Computed values

Task: estimate the r²SCAN result for CdAsP in C2 (remark: doubtful).
Answer: hole eff. mass (directional harmonic avg.) 0.682 mₑ

Q: What does r2SCAN with HSE06 band edges give for substitutional aluminum on the magnesium site (Al(Mg)) in antifluorite dimagnesium carbide?
A: The (+1/0) charge transition level above the VBM is 1.38 eV and the (+1/0) charge transition level below the CBM is 0.02 eV.